Within PET-OMAD-S (machine-learned potential), ferroelectric LiTaO3 (R3c) is found to have a cell volume V (hexagonal axes, Z = 6) of 314.8 Å³ and a volume per atom of 10.49 Å³.
Within HSE06, SiGe2 (Pnnm) is found to have a cell volume V (6 atoms) of 108.4 Å³.
TlCuBeSe2 (Cmme) was studied in r2SCAN+rVV10, where its cell volume V equals 405.0 Å³ and its number of atoms in the cell equals 20.
Within SevenNet-l3i5 (machine-learned potential), Lu2Co2Al (Immm) is found to have a cell volume V of 174.9 Å³ and a number of formula units Z of 2.
Within PBEsol, NbV5CoRh (Pmm2) is found to have a cell volume V (Z = 1) of 106.2 Å³.
Cd2MgS3 (Imm2) was studied in LDA, where its cell volume V equals 284.6 Å³ and its number of formula units Z equals 2.
Within r2SCAN+U, Zn2FeScO5 (P-3m1) is found to have a cell volume V of 208.3 Å³ and a number of atoms in the cell of 18.
Within r2SCAN, TaFeB (P-62m) is found to have a cell volume V (9 atoms) of 98.73 Å³ and a volume per atom of 10.97 Å³.
Within PET-OMat-S (machine-learned potential), EuPd5 (F-43m) is found to have a cell volume V (24 atoms) of 435.6 Å³.
HfTaGe (I4/mmm) was studied in PBEsol, where its cell volume V (12 atoms) equals 214.7 Å³.
Within HSE06, GaTiTaO6 (P42nm) is found to have a cell volume V of 191.5 Å³ and a number of formula units Z of 2.
RuCu (P-6m2) was studied in PBEsol, where its cell volume V (Z = 1) equals 25.35 Å³.
Rh4PdSi2 (R-3m) was studied in r2SCAN, where its cell volume V (hexagonal axes, Z = 3) equals 296.7 Å³.
Within r2SCAN, Mn3CrCo4Ge4 (C2/m) is found to have a cell volume V of 305.2 Å³, a number of formula units Z of 2 and a volume per atom of 12.72 Å³.
Ti4TaMn (C2/m) was studied in PET-OMat-S (machine-learned potential), where its cell volume V (12 atoms) equals 191.8 Å³.
CsTmS2 (R-3m) was studied in SevenNet-0 (machine-learned potential), where its cell volume V (hexagonal axes) equals 344.8 Å³, its number of atoms in the cell equals 12 and its volume per atom equals 28.74 Å³.